Computed values

With HSE06, we obtain for rock-salt MgS (Fm-3m) a net magnetic moment of 0.00 μB per formula unit.

Calculations on P4Se2S2 (C2/c) with r2SCAN+D4 yield a net magnetic moment of 0.00 μB per formula unit.

With r2SCAN, we obtain for Sn3GeO8 (Immm) a net magnetic moment of 0.00 μB per formula unit.

Calculations on Fe4CoPdAu2 (I4/mmm) with TASK (remark: another spin order may be lower) yield a net magnetic moment of 14.61 μB per formula unit.

Calculations on Tl2PbCdSe4 (P3m1) with r2SCAN+rVV10 yield a net magnetic moment of 0.00 μB per formula unit.

With r2SCAN, we obtain for LaRu3Si2 (P6/mmm) a net magnetic moment of 0.00 μB per formula unit.

Calculations on Ag2Ga2Te3Se (C2) with r2SCAN+rVV10 yield a net magnetic moment of 0.00 μB per formula unit.

With PBEsol, we obtain for Lu2Ru2O7 (Fd-3m) (remark: other calculations of this phase find no net moment) a net magnetic moment of 0.75 μB per formula unit.

Calculations on Ac2InN3 (Pnma) with r2SCAN yield a net magnetic moment of 0.00 μB per formula unit.

Calculations on Ag15CuCd8Ge8Se32 (P1) with HSEsol yield a net magnetic moment of 0.00 μB per formula unit.

With r2SCAN+U, we obtain for Mg4VO5 (P63/mmc) a net magnetic moment of 0.00 μB per formula unit.

With r2SCAN, we obtain for CsRb3Co2O4 (P-1) a net magnetic moment of 0.00 μB per formula unit.

With PBE+U, we obtain for LiCdVF6 (P-31c) a net magnetic moment of 2.00 μB per formula unit.

With r2SCAN, we obtain for Mn2CoNi2 (C2/m) a net magnetic moment of 0.00 μB per formula unit.

With r2SCAN, we obtain for TiNi14Si (P4/mmm) a net magnetic moment of 6.75 μB per formula unit.

Calculations on ThRhGa (P-62m) with r2SCAN yield a net magnetic moment of 0.00 μB per formula unit.